Calculated properties

## Ga2FeLa in Cmmm
DFT-r2SCAN results
volume per atom: 21 Å^3/atom

## PtKCsH2 in R3m, keeping the CsRbPtH2 lattice
HSE06+BSE results
lowest bright exciton energy: 1.756 eV